Simulation summary

Ag2In2Se3S [Pm], -1% [010] uniaxial strain by DFT-PBEsol -> DOS near EF (about ±0.2 eV) 0.059 states/eV per atom, E(ε) − E(0) 0.350 meV per atom, σ_uniaxial (tensile > 0) -0.392 GPa
ZnBe2Se3 [P3m1], (11-20)-oriented surface by DFT-r2SCAN -> valence band maximum below the vacuum level 6.04 eV
CoNi4Zn5 [P4/mmm] by DFT-r2SCAN -> saturation magnetization 0.14 T, spin polarisation at the Fermi level -9 %
Pb7SSe4Te2 [R-3m] by DFT-HSE06 -> computed Eg 0.91 eV
amorphous SiCaAlON (22.7 at.% Si, 8.7 at.% Ca, 8.3 at.% Al, 47.6 at.% O and 12.7 at.% N) by r²SCAN+rVV10 (remark: a learned potential made the glass) -> glass-limit thermal conductivity at room temperature from Cahill's formula 1.2 W/mK, high-temperature minimum thermal conductivity (Cahill model) 1.4 W/mK, speed of sound (longitudinal) 6.58 km s⁻¹, shear-wave velocity VS 3.69 km s⁻¹
GaN [P42/mnm] by DFT-PBEsol -> B0 176 GPa; vs experimental value: GaN (wurtzite, P63mc): bulk modulus 210 GPa (Brillouin scattering)
SrPd2GaGe [P4/nmm] by DFT-r2SCAN -> density of states at the Fermi energy 0.54 per eV per atom
CuHg2AlSe4 [I-42m] by DFT-HSE06 -> formation energy -0.55 eV per atom
ErBi2O4I [P4/mmm] by DFT-r2SCAN -> optical dielectric constant 5.93, ε_ionic 18.4, index of refraction (n) 2.43, Δn 0.174, below-gap reflectance 0.175, electronic polarisability 21.7 Å³ per formula unit
Ca2GaPN4 [Pmn21] by DFT-r2SCAN -> volume 13.1 Å3/atom
Mg14ZnFeO16 [P4/mmm] by r²SCAN+U (remark: without LO-TO splitting) -> highest optical phonon frequency at Γ 629 cm-1
C13H15N2O5PS [P-1] by r²SCAN+rVV10 -> main component Vzz of the EFG tensor at P -3.94 ×10²¹ V/m², electric field gradient asymmetry η at the phosphorus nucleus 0.59, main component Vzz of the EFG tensor at S 17.2 ×10²¹ V/m², electric field gradient asymmetry η at the sulfur nucleus 0.07, magnitude of e²qQ/h at the S site 28.9 MHz, max. NQR freq. (S) 14.5 MHz
PdSiSeS2 [C2/m] by r²SCAN+rVV10 shifted to the HSE06 gap -> index of refraction at 5° to the a-axis for a wavelength of 589 nm 2.50, refractive index along the b axis at 589 nm 3.13, refractive index approximately perpendicular to (001) at a wavelength of 589 nm 3.20
Hf2Ag3 [P4/nmm] by DFT-r2SCAN -> d(log moment)/d(log volume) 0.56, inverse volume compressibility 129 GPa
La2Ni4AlSn3 [P-4m2] by DFT-r2SCAN -> bare Drude plasma energy 4.00 eV, smallest principal Drude plasma energy ħω_p 3.13 eV, position of the lowest plasmon resonance 13.68 eV, Q_LSP (−ε′/ε″) at 633 nm 0.06, solar-weighted absorptance of an optically thick sample 44 %, daylight transmittance of a 10 nm film 37 %
LaYPd4Ga2 [P-6m2] by DFT-r2SCAN -> main component Vzz of the EFG tensor at Ga 10.1 ×10²¹ V/m², electric field gradient asymmetry η at the gallium nucleus 0.00, magnitude of e²qQ/h at the Ga site 41.8 MHz, max. NQR freq. (Ga) 20.9 MHz
Ca3SiO5 [P-43m], at the lattice parameters of Ca3GeO5 by DFT (LDA) -> wavenumber of the lowest-lying optical phonon at the Brillouin zone centre (negative if imaginary) 158.3 cm-1, direction-averaged optical dielectric constant 3.365, long-wavelength refractive index n∞ averaged over polarisation directions 1.834, signed birefringence (nε − nω) 0.000; vs experimental value: unstrained Ca3SiO5 (alite): refractive index 1.718 (at 589 nm); unstrained Ca3SiO5 (hatrurite, R3m): size of the birefringence 0.006 (at 589 nm, approximate value, natural mineral)
CsBeCl3 [Cmc21] by DFT-r2SCAN -> formation energy -1.98 eV per atom
Pb2NbTaO6 [P4/mmm] by DFT-r2SCAN -> computed Eg 0.00 eV
CaCu6Ge2 [P4/mmm] by DFT-r2SCAN -> hyperbolic bandwidth 0.00 eV, C*ab 4, L* colour parameter 80.9, a* 2, b* value 3, minimum ħω_p over polarizations 5.13 eV
Ta7Nb5 [Cmmm] by DFT-r2SCAN -> computed Eg (with SOC) 0.00 eV
SrLa2RuO6 [R-3], neutral strontium antisite on the lanthanum site (SrLa), supercell size: 30 atoms by DFT-PBEsol -> net magnetic moment of the simulation cell (spin only) 7 μ_B, highest spin magnetic moment among all atomic sites 1.505 μ_B
AlZr4Se8 [F-43m] by DFT-r2SCAN -> average QTAIM charge of Al 2.20 e, average QTAIM charge of Zr 1.85 e, average QTAIM charge of Se -1.20 e
SrMgV(PO4)2 [P-1] by r²SCAN+U -> mean Sr Bader volume 17.1 Å3, mean Mg Bader volume 5.1 Å3, mean V Bader volume 10.0 Å3, mean P Bader volume 2.8 Å3, mean O Bader volume 14.9 Å3